First-principles data

crystal; space group; functional; Pugh's ratio B/G; longitudinal sound velocity [km s⁻¹]; speed of sound (transverse waves) [km s⁻¹]; mean sound velocity vm [km s⁻¹]; Debye temperature [K]; minimum lattice thermal conductivity κ_min [W m-1 K-1]
tetragonal Ca3MgO4; P4/mmm; DFT (r2SCAN); 1.41; 8.40; 5.07; 5.60; 713; 1.9